DFT results

| Crystal | Symmetry | Case | Functional | Remark | Result |
|---|---|---|---|---|---|
| hexagonal Ba3Ca3As2P4 | #189 | - | r²SCAN+rVV10 | - | ratio of bulk to shear moduli (K/G) 1.82; longitudinal wave velocity 4.62 km/s; transverse sound velocity 2.60 km/s; average elastic wave velocity v_m 2.90 km/s; θ_D 280 K; κ_L,min 0.58 W m-1 K-1 |
| monoclinic BiGaAl2O6 | #15 | (100) surface, terminated by AlO2 over O | DFT-r2SCAN | - | O surface-atom displacement along the outward normal, referenced to the slab center 0.05 Å; Al surface-atom displacement along the outward normal, referenced to the slab center -0.15 Å |
| monoclinic Ti8CO3 | #12 | - | DFT-r2SCAN | - | partial DOS of Ti 3d states at E_F per eV and Ti atom 0.67; partial DOS of C 2p states at E_F per eV and C atom 0.13; partial DOS of O 2p states at E_F per eV and O atom 0.044 |
| SrMg3PbN4 | Cm | - | LAK | doubtful | direction-averaged hole mass m_h (harmonic mean) 1.016 m0 |